CdGa2Se4 (space group P-42m)
functional: MACE-MPA-0 (machine-learned potential)
volume of the conventional unit cell: 191.8 Å³
number of atoms in the cell: 7

double perovskite CrFeLa2O6 (space group R-3)
functional: r2SCAN+rVV10
volume of the unit cell (hexagonal axes, Z = 3): 353.7 Å³

matlockite-type strontium fluorobromide
functional: r2SCAN
unit cell volume (6 atoms): 131.6 Å³

vanadium digermanide (VGe2) (space group P6222)
functional: PBEsol
volume of the conventional unit cell (Z = 3): 127.9 Å³

WLuO4Cl (space group P-1)
functional: r2SCAN
cell volume (14 atoms): 237.4 Å³

Y5AgZn2 (space group I4/mcm)
functional: r2SCAN
unit-cell volume: 833.0 Å³
number of formula units Z: 4
volume per atom: 26.03 Å³

Nb5S8 (space group P312)
functional: r2SCAN+rVV10
volume of the unit cell (39 atoms): 721.1 Å³

Sn3Zr5 (space group P63/mcm)
functional: vdW-DF3-opt2
volume of the conventional unit cell: 358.6 Å³
number of atoms in the cell: 16

HgAgRbSe2 (space group C2/m)
functional: PBEsol
volume of the unit cell: 582.1 Å³
number of atoms in the cell: 20

Rb2CuVS4 (space group Fddd)
functional: r2SCAN0
volume of the conventional unit cell (Z = 8): 1719 Å³
volume per atom: 26.86 Å³

SrRhSn (space group P4/nmm)
functional: PBEsol
unit cell volume: 150.1 Å³
number of atoms in the cell: 6

NiPdSi4 (space group R-3m)
functional: PBEsol
volume of the unit cell (hexagonal axes): 260.5 Å³
number of formula units Z: 3

HfK2TeSe2 (space group Cmcm)
functional: r2SCAN+rVV10
unit cell volume: 787.9 Å³
number of formula units Z: 4

WTiSiGe (space group Pmm2)
functional: PET-OMAD-S (machine-learned potential)
volume of the unit cell (8 atoms): 118.8 Å³

AgBSe2 (space group Cm)
functional: r2SCAN+rVV10
volume of the unit cell: 374.1 Å³
number of formula units Z: 4

BaZr(PO4)2 (space group P-3m1)
functional: r2SCAN
unit-cell volume: 181.7 Å³
number of formula units Z: 1

Fe5W3 (space group P4/mmm)
functional: r2SCAN
volume of the unit cell (8 atoms): 104.7 Å³
volume per atom: 13.09 Å³

NaCl-type tin selenide
functional: LDA
volume of the unit cell (8 atoms): 205.4 Å³
volume per atom: 25.68 Å³

Hg4Cd2Se3Te3 (space group P3m1)
functional: r2SCAN
unit cell volume: 388.5 Å³
number of formula units Z: 1

Hf2GeSb3 (space group P-4m2)
functional: r2SCAN
volume of the unit cell (6 atoms): 133.7 Å³

LaGaO3 (space group Pm-3m)
functional: HSE06
volume of the conventional unit cell (Z = 1): 58.05 Å³

SnTi3O7 (space group P21)
functional: r2SCAN
conventional cell volume (22 atoms): 265.3 Å³

Pt2YCa (space group Fm-3m)
functional: PBEsol
conventional cell volume: 323.5 Å³
number of formula units Z: 4

MoTa2Nb3 (space group Amm2)
functional: LDA
volume of the conventional unit cell: 203.0 Å³
number of formula units Z: 2

ZnAgAu2 (space group P4/mmm)
functional: PBEsol
cell volume: 64.20 Å³
number of formula units Z: 1

Al2TiLi (space group I4/mmm)
functional: r2SCAN
unit cell volume: 128.2 Å³
number of formula units Z: 2

Al2InYO6 (space group Pmn21)
functional: r2SCAN
unit cell volume: 200.0 Å³
number of formula units Z: 2

Mn4MoSiC (space group Cmc21)
functional: PBE
cell volume: 623.3 Å³
number of formula units Z: 8

Ho5SiS5 (space group C2/m)
functional: r2SCAN
volume of the conventional unit cell (Z = 2): 513.0 Å³

Sn3SSeTe (space group Cm)
functional: r2SCAN
conventional cell volume (Z = 2): 345.4 Å³

RbPrSeS (space group R3m)
functional: r2SCAN+rVV10
cell volume (hexagonal axes, Z = 3): 373.3 Å³

Rb2(N3)I (space group P4/mbm)
functional: rev-vdW-DF2
volume of the conventional unit cell (Z = 2): 311.0 Å³